Simulation summary

CsInSnCl6 (space group P312) / r2SCAN+rVV10 / 5p orbital population per Cs atom (occupied states) 6.0 / Cs 5p-band center vs. VBM (occupied states) -7.03 eV / 5s orbital population per In atom (occupied states) 0.8 / In 5s-band center vs. VBM (occupied states) -7.03 eV / 5p orbital population per In atom (occupied states) 1.4 / 5s orbital population per Sn atom (occupied states) 2.0
CaSc2AlO (space group P4/mmm) / r2SCAN / interband part of Im ε(ω) at a photon energy of 0.5 eV 0.75 / interband part of Im ε(ω) at a photon energy of 0.75 eV 1.3 / interband part of Im ε(ω) at a photon energy of 1 eV 13 / interband part of Im ε(ω) at a photon energy of 1.25 eV 18 / interband part of Im ε(ω) at a photon energy of 1.5 eV 24 / interband part of Im ε(ω) at a photon energy of 2 eV 25
Pmmn RuB2(100) on C2/m CuNbO3(021) / r2SCAN+rVV10 (remark: this method failed a lab check: work of separation) / work of separation (WoS) 1.64 J/m^2
SrAl3Si (space group I4mm), Ge substituting for Si, 1 in 5 / r2SCAN / substitution energy -0.22 eV
YFeRuSi2 (space group I-4m2) / r2SCAN + spin-orbit coupling / μ_orb of Ru (spins ∥ [1 0 0]) 0.002 μB / m_orb(Fe) for M ∥ b 0.064 μB / m_orb(Ru) for M ∥ b 0.004 μB
BaRhTaO6 (space group P312) / r2SCAN / ratio of bulk to shear moduli (K/G) 2.79 / longitudinal sound velocity 4.76 km/s / transverse sound velocity 2.34 km/s / mean sound speed 2.63 km/s / Debye temperature 315 K / minimal lattice thermal conductivity (k_min) 0.85 W/mK
InS (space group P63/mmc), holes / HSE06 + spin-orbit coupling / thermopower S with 1e+18 carriers/cm³ at 600 K 558 uV/K / thermopower S with 1e+19 carriers/cm³ at 600 K 361 uV/K / thermopower S with 1e+20 carriers/cm³ at 600 K 175 uV/K
Pnma Ni3B(010) contact to R-3m B6O(10-11) / r2SCAN+rVV10 with HSE06 band edges (remark: this method failed a lab check: a barrier's change between two metals on one substrate) / Schottky barrier Φn 1.30 eV / Schottky barrier Φp 1.50 eV
Sc3Al5O12 (space group Ia-3d) / r2SCAN shifted to the HSE06 gap / photon energy at which the direct absorption coefficient reaches 10 μm⁻¹ 6.59 eV / α at 589 nm (direct transitions only) 0.00 per μm / theoretical maximum power conversion efficiency of a 0.5 μm thick solar cell from direct absorption 0.0 %
Li3TiV3O8 (space group C2/m) / r2SCAN + spin-orbit coupling / spin contribution to the magnetization 0.16 T
RbNp(AsO4)2 (space group R-3) / r2SCAN / effective mass of holes in the a–b plane 13 m_e
Tl2UF8 (space group I4/mmm) / r2SCAN / density 5.64 g/cm3
Ba2CoSi (space group R3m) / r2SCAN / formation energy from the elements -0.17 eV atom⁻¹
LiYBr4 (space group P2/m) / r2SCAN+rVV10 / energy above the convex hull 15 meV atom⁻¹ / cohesive energy (E_coh) 3.97 eV atom⁻¹ / density 3.95 g/cm3
La2Au3Zn4In (space group P-4m2) / r2SCAN / shear modulus μ 20.1 GPa / Young's modulus (Y) 56.2 GPa / negative ratio of transverse to axial strain 0.39 / density 9.80 g/cm3 / B 88.8 GPa / Ranganathan–Ostoja-Starzewski anisotropy index 0.96
Sr2Zn5Ge3 (space group Ibam) / r2SCAN / formation energy from the elements -0.41 eV atom⁻¹